DFT results

compound, space group, case, method, remark, result, experiment
C14H7Cl2FN2O3, No. 2, -, HSE06, -, calculated band gap 3.20 eV, -
YbY2Te3 (ytterbium yttrium telluride), No. 164, -, r²SCAN+rVV10, -, energy of formation -1.65 eV/atom, -
La2YScO6, P21/c, electrons, r²SCAN + SOC, -, highest power factor over relaxation time (300 K) 5.6 ×10¹⁰ W/(m K² s); highest power factor over relaxation time (600 K) 12 ×10¹⁰ W/(m K² s), -
Ba2HfMnO6, Fm-3m, -, r²SCAN, not the ground state, lowest optical phonon at the zone centre (negative if imaginary) 133.2 cm⁻¹, -
ZrS3, P21/m, -, G0W0 with the Bethe-Salpeter equation (from r²SCAN), "estimated for the indirect exciton, with the direct one at 2.09 eV", calculated optical gap by G0W0 and the Bethe-Salpeter equation 2.01 eV, "optical gap = 2.17 eV (monoclinic, single crystal, optical transmission)"
C17H14O7, No. 2, -, r²SCAN+rVV10 shifted to the HSE06 gap, -, calculated onset above band gap 0.03 eV; onset of direct absorption at 10 per μm 2.75 eV; direct absorption at 589 nm 0.00 per μm; efficiency of an ideal solar cell 0.5 μm thick by direct absorption 8.3 %, -
AsCu2PdSe4, No. 82, -, r²SCAN, -, wavelength (dip in reflectance) 670 nm; reflectance (dip in reflectance) 29 %, -
CuNi2VS4 (copper nickel vanadium sulfide), No. 111, -, PET-OMat-S (machine-learned potential), without LO-TO splitting, top optical phonon 453 cm-1, -